Simulation summary

Calculations on monoclinic Pt₄Ni₃V₂ in C2/m, No. 12 with r²SCAN yield a width of the hyperbolic frequency range of 0.00 eV and an interband ε_2 averaged over 800–2500 nm of 58.
With r²SCAN, we obtain for orthorhombic In₂Pd₃As in Cmcm, No. 63 a width of the hyperbolic frequency range of 0.00 eV and an interband ε_2 averaged over 800–2500 nm of 43.
With r²SCAN, we obtain for tetragonal Cu₄Pd₁₅Sc in P4/mmm, No. 123 a width of the hyperbolic frequency range of 0.00 eV and an interband ε_2 averaged over 800–2500 nm of 46.
With r²SCAN, we obtain for tetragonal CuMgLa₂ in P4/mmm, No. 123 a width of the hyperbolic frequency range of 0.00 eV and an interband ε_2 averaged over 800–2500 nm of 33.
With r²SCAN, we obtain for tetragonal AuPd₆W in P4/mmm, No. 123 a width of the hyperbolic frequency range of 0.00 eV and an interband ε_2 averaged over 800–2500 nm of 53.
With r²SCAN, we obtain for triclinic SnIn₆Mg₂ in P1̄, No. 2 a width of the hyperbolic frequency range of 0.00 eV and an interband ε_2 averaged over 800–2500 nm of 87.
Calculations on orthorhombic AlCuCa in Pbcm, No. 57 with r²SCAN yield a width of the hyperbolic frequency range of 0.00 eV and an interband ε_2 averaged over 800–2500 nm of 46.
With r²SCAN, we obtain for orthorhombic CuMgCa in Cmcm, No. 63 a width of the hyperbolic frequency range of 0.00 eV and an interband ε_2 averaged over 800–2500 nm of 34.